First-principles data

RPBE run on Sc3SbTe2(1 0 0) slab (space group Immm, orthorhombic), slab: large finished: adsorption energy of O by RPBE = -3.011 eV
RPBE run on Ni5Zn8(1 1 0) slab (space group I-43m, cubic) (remark: relaxed again to a volume 8% larger than its try's) finished: adsorption energy of O by RPBE = 0.26 eV
RPBE run on NiBe3(1 1 1) slab (space group Pm-3m, cubic) finished: adsorption energy of O by RPBE = -1.85 eV, adsorption energy of S by RPBE = -1.60 eV, adsorption energy of O less that of S by RPBE = -0.25 eV